Sr3SbAs (space group P21/c, no. 14) / r2SCAN+rVV10 / mean Sr Bader volume 22.7 Å3 / mean Sb Bader volume 58.9 Å3 / mean As Bader volume 48.6 Å3
Hf2Ti4In3 (space group C2/m, no. 12) / r2SCAN meta-GGA / mean Hf Bader volume 19.5 Å3 / mean Ti Bader volume 15.4 Å3 / mean In Bader volume 25.9 Å3
Sc3Pd5In (space group P63/mcm) / r2SCAN meta-GGA / mean Sc Bader volume 10.4 Å3 / mean Pd Bader volume 21.2 Å3 / mean In Bader volume 18.9 Å3
C26H34I2N6Ni (space group P-1) / r2SCAN+rVV10 / mean N Bader volume 10.9 Å3 / mean H Bader volume 6.6 Å3 / mean Ni Bader volume 13.4 Å3 / mean C Bader volume 10.1 Å3 / mean I Bader volume 49.4 Å3
tetragonal Mn3Ge / r2SCAN meta-GGA / mean Mn Bader volume 11.8 Å3 / mean Ge Bader volume 16.1 Å3
MgCo3B2 (space group P6/mmm, no. 191) / r2SCAN meta-GGA / mean Mg Bader volume 5.6 Å3 / mean Co Bader volume 12.6 Å3 / mean B Bader volume 8.1 Å3
CuScSnS3 (space group Pnma, no. 62) / r2SCAN meta-GGA / mean Cu Bader volume 12.3 Å3 / mean Sc Bader volume 10.2 Å3 / mean Sn Bader volume 21.3 Å3 / mean S Bader volume 24.7 Å3
Zr3TaC2N2 (space group R-3m, no. 166) / r2SCAN meta-GGA / mean Zr Bader volume 11.3 Å3 / mean Ta Bader volume 11.2 Å3 / mean C Bader volume 12.8 Å3 / mean N Bader volume 12.8 Å3
FrAsCl6 (space group C2/c) / r2SCAN+rVV10 / mean Fr Bader volume 40.1 Å3 / mean As Bader volume 9.6 Å3 / mean Cl Bader volume 29.5 Å3
AgTe2 (space group Pnnm, no. 58) / r2SCAN+rVV10 / mean Ag Bader volume 19.9 Å3 / mean Te Bader volume 33.2 Å3
Y2Sc3Sn2 (space group C2/m) / r2SCAN meta-GGA / mean Y Bader volume 21.0 Å3 / mean Sc Bader volume 20.0 Å3 / mean Sn Bader volume 42.8 Å3
SrAcScO4 (space group I4mm, no. 107) / r2SCAN meta-GGA / mean Sr Bader volume 17.2 Å3 / mean Sc Bader volume 7.9 Å3 / mean Ac Bader volume 21.7 Å3 / mean O Bader volume 14.8 Å3
TbCo6Ge6 (space group P6/mmm, no. 191) / r2SCAN meta-GGA / mean Tb Bader volume 14.6 Å3 / mean Co Bader volume 11.6 Å3 / mean Ge Bader volume 15.0 Å3
C16H6CuN8 (space group P-1, no. 2) / r2SCAN+rVV10 / mean Cu Bader volume 12.8 Å3 / mean C Bader volume 9.8 Å3 / mean N Bader volume 20.8 Å3 / mean H Bader volume 6.0 Å3
Pd2Cu2P (space group Ccc2) / r2SCAN meta-GGA / mean Pd Bader volume 16.0 Å3 / mean Cu Bader volume 11.5 Å3 / mean P Bader volume 13.0 Å3
MgMnF6 (space group R-3, no. 148) / r2SCAN+U / mean Mg Bader volume 4.5 Å3 / mean Mn Bader volume 6.1 Å3 / mean F Bader volume 13.8 Å3
Pd5Pt2Cu5 (space group C2/m) / r2SCAN meta-GGA / mean Pd Bader volume 15.1 Å3 / mean Pt Bader volume 16.9 Å3 / mean Cu Bader volume 11.0 Å3
Zr4Pt (space group I4/mmm) / r2SCAN meta-GGA / mean Zr Bader volume 20.0 Å3 / mean Pt Bader volume 25.2 Å3
Ta2Ge (space group Pnma, no. 62) / r2SCAN meta-GGA / mean Ta Bader volume 16.2 Å3 / mean Ge Bader volume 18.2 Å3
Fe3TiO6 (space group P1, no. 1) / r2SCAN+U / mean Fe Bader volume 8.2 Å3 / mean Ti Bader volume 6.9 Å3 / mean O Bader volume 12.0 Å3
Zr2TaNbGe2 (space group Immm, no. 71) / r2SCAN meta-GGA / mean Zr Bader volume 15.9 Å3 / mean Ta Bader volume 17.4 Å3 / mean Nb Bader volume 16.4 Å3 / mean Ge Bader volume 23.1 Å3
FeVSe3 (space group P1, no. 1) / r2SCAN+rVV10 / mean Fe Bader volume 12.7 Å3 / mean V Bader volume 10.5 Å3 / mean Se Bader volume 28.2 Å3
MgVPd14 (space group P4/mmm) / r2SCAN meta-GGA / mean Mg Bader volume 5.2 Å3 / mean V Bader volume 10.0 Å3 / mean Pd Bader volume 15.9 Å3
Rh2ZnIn2 (space group Immm, no. 71) / r2SCAN meta-GGA / mean Rh Bader volume 19.1 Å3 / mean Zn Bader volume 13.0 Å3 / mean In Bader volume 17.5 Å3
SrY12Co6 (space group Im-3, no. 204) / r2SCAN meta-GGA / mean Y Bader volume 25.0 Å3 / mean Sr Bader volume 27.1 Å3 / mean Co Bader volume 27.9 Å3
Ba3Pt4Sn4 (space group Immm, no. 71) / r2SCAN meta-GGA / mean Ba Bader volume 27.2 Å3 / mean Pt Bader volume 29.5 Å3 / mean Sn Bader volume 26.1 Å3
RbRuF5 (space group C2/c) / r2SCAN meta-GGA / mean Rb Bader volume 25.4 Å3 / mean Ru Bader volume 10.7 Å3 / mean F Bader volume 15.4 Å3
Sr5Zn5Ga2 (space group C2/m, no. 12) / r2SCAN meta-GGA / mean Sr Bader volume 22.2 Å3 / mean Zn Bader volume 34.1 Å3 / mean Ga Bader volume 29.5 Å3
Ti5Sb3P (space group P63/mcm) / r2SCAN meta-GGA / mean Ti Bader volume 11.4 Å3 / mean Sb Bader volume 27.5 Å3 / mean P Bader volume 19.0 Å3
Ga3Al11 (space group Immm, no. 71) / r2SCAN meta-GGA / mean Ga Bader volume 21.2 Å3 / mean Al Bader volume 16.7 Å3
Ta2Te (space group P4/nmm, no. 129) / r2SCAN+rVV10 / mean Ta Bader volume 17.2 Å3 / mean Te Bader volume 30.2 Å3
Ra3PaO6 (space group R-3, no. 148) / r2SCAN meta-GGA / mean Ra Bader volume 31.0 Å3 / mean Pa Bader volume 15.9 Å3 / mean O Bader volume 18.4 Å3